Calculated properties

Calculations on Ba2SnSe2S2 (space group Ama2, No. 40) with a thermal average over PBEsol's bands (fitted to HSE06's, with spin-orbit coupling) yield a HSE06 conductivity effective mass of electrons of 0.559 m_e and a conductivity effective mass of holes from the HSE06 band structure of 1.183 m_e.
With a thermal average over PBEsol's bands (fitted to HSE06's, with spin-orbit coupling), we obtain for Cu2ZnSiTe2S2 (space group C2, No. 5) a HSE06 conductivity effective mass of electrons of 0.206 m_e.
Calculations on B3 AlAs (carriers: electrons) with a thermal average over PBEsol's bands (fitted to HSE06's) yield a HSE06 conductivity effective mass of electrons of 0.327 m_e.
With a thermal average over PBEsol's bands (fitted to HSE06's), we obtain for ordered Sc0.5Ga0.5N (space group Pmc21, No. 26) a HSE06 conductivity effective mass of electrons of 0.316 m_e.
Calculations on WS2 (space group R3m, No. 160) with a thermal average over PBEsol's bands (fitted to HSE06's, with spin-orbit coupling) yield a HSE06 conductivity effective mass of electrons of 0.472 m_e.